GGA-PBEsol gives Ag2InSbSe4 (C2) a unit-cell volume (Z = 2) of 458.5 Å³.

GGA-PBEsol gives IrMo2Pd5 (Amm2) a conventional cell volume of 232.1 Å³, a number of atoms in the cell of 16 and a volume per atom of 14.51 Å³.

r²SCAN predicts that Fe2Co (I4/mmm) has a unit cell volume of 69.12 Å³ and a number of atoms in the cell of 6.

LC-ωPBE predicts that Al6As5P (R3) has a unit cell volume (hexagonal axes, 36 atoms) of 784.7 Å³ and a volume per atom of 21.80 Å³.

r²SCAN+rVV10 predicts that molybdenum oxide dichloride (MoOCl2) (C2/m) has a cell volume V of 303.0 Å³ and a number of atoms in the cell of 16.

GGA-PBEsol predicts that CrPt5 (P4/mmm) has a unit cell volume (Z = 1) of 86.23 Å³.

r²SCAN+rVV10 gives F12Hg3Rb2Sn2 (C2/m) a unit cell volume (Z = 2) of 647.9 Å³ and a volume per atom of 17.05 Å³.

GGA-PBEsol gives silicon mononitride (SiN) (Pnnm) a unit cell volume of 100.4 Å³, a number of formula units Z of 4 and a volume per atom of 12.55 Å³.

PET-OMat-S (machine-learned potential) predicts that corundum vanadium trioxide (remark: doubtful: it relaxed to a cell whose proportions differ from the given one's by over 8%) has a volume of the unit cell (hexagonal axes) of 321.7 Å³ and a number of formula units Z of 6.

r²SCAN predicts that ScHf3N4 (R-3m) has a unit cell volume (hexagonal axes, 48 atoms) of 552.5 Å³.

WC gives VZn3 (Pm-3m) a volume of the unit cell of 53.31 Å³ and a number of formula units Z of 1.

SevenNet-l3i5 (machine-learned potential) gives AlCl6Cs2Na (Fm-3m) a unit cell volume of 1144 Å³ and a number of atoms in the cell of 40.